At the MACE-MPA-0 (machine-learned potential) level, Ta3MnRu2 (P4/mmm) shows a volume of the unit cell of 91.95 Å³, a number of formula units Z of 1 and a volume per atom of 15.33 Å³.

At the SevenNet-l3i5 (machine-learned potential) level, Sr2TiNbO6 (P4/mmm) shows a unit-cell volume of 130.2 Å³, a number of atoms in the cell of 10 and a volume per atom of 13.02 Å³.

According to DFT (r2SCAN), FrF3 (P212121) has a cell volume (Z = 4) of 363.7 Å³.

According to MACE-MPA-0 (machine-learned potential), CdAl2O4 (P-42m) has a conventional cell volume of 94.73 Å³, a number of atoms in the cell of 7 and a volume per atom of 13.53 Å³.

At the r2SCAN+U level, CsMo2F7 (P4/mmm) shows a volume of the unit cell (10 atoms) of 184.8 Å³.

According to SCAN+rVV10, LaPdP (F-43m) has a unit cell volume (Z = 4) of 271.4 Å³.

According to SevenNet-0 (machine-learned potential), La2ScAlO6 (I4/m) has a unit cell volume of 245.0 Å³ and a number of atoms in the cell of 20.

According to DFT (r2SCAN), Mg3NiAu2 (P4/mmm) has a unit-cell volume of 97.10 Å³ and a number of atoms in the cell of 6.

At the DFT (r2SCAN) level, wolframite-type GaNbO4 shows a volume of the unit cell (12 atoms) of 127.7 Å³.

At the DFT-PBEsol level, WNi2 (Immm) shows a volume of the unit cell of 72.06 Å³ and a number of formula units Z of 2.

According to r2SCANh, Ca16CuTi15O48 (P-1) has a cell volume of 881.6 Å³ and a number of atoms in the cell of 80.

According to DFT (r2SCAN), chalcopyrite-type BeSiP2 has a volume of the conventional unit cell of 267.1 Å³ and a number of atoms in the cell of 16.

At the r2SCAN+rVV10 level, Tl2PbSnS4 (P21) shows a unit cell volume of 432.5 Å³ and a number of formula units Z of 2.

According to DFT (r2SCAN), MgIn14SnO24 (P-1) has a cell volume V (40 atoms) of 517.2 Å³.

At the DFT (r2SCAN) level, EuOsSi2 (P21/m) shows a unit cell volume of 148.8 Å³ and a number of atoms in the cell of 8.

According to SevenNet-l3i5 (machine-learned potential), Ta3C2Si (P63/mmc) has a conventional cell volume (Z = 2) of 156.3 Å³ and a volume per atom of 13.02 Å³.

At the DFT-PBEsol level, Zn3Sb2 (Pn-3m) shows a cell volume (10 atoms) of 243.7 Å³.

According to DFT-PBEsol, LiLuSTe (P3m1) has a volume of the conventional unit cell of 99.23 Å³ and a number of atoms in the cell of 4.

According to r2SCAN+D4, Cd2Re2O7 (Fd-3m) has a volume of the unit cell of 1071 Å³ and a number of formula units Z of 8.

According to PET-OMat-S (machine-learned potential), Mo2RuCu (P4mm) has a unit-cell volume of 57.66 Å³, a number of formula units Z of 1 and a volume per atom of 14.41 Å³.

At the hybrid DFT (HSE06) level, Gd2Ag2In (P4/mbm) shows a volume of the conventional unit cell of 248.7 Å³ and a number of formula units Z of 2.

At the DFT-PBEsol level, GaAl2As3 (I-4m2) shows a unit cell volume (Z = 2) of 273.4 Å³.

According to PET-MAD-S 1.6 (machine-learned potential), PbSnSeTe (P4/mmm) has a cell volume (4 atoms) of 125.7 Å³ and a volume per atom of 31.41 Å³.

According to DFT (r2SCAN), NaSrAs (F-43m) has a conventional cell volume of 372.8 Å³ and a number of atoms in the cell of 12.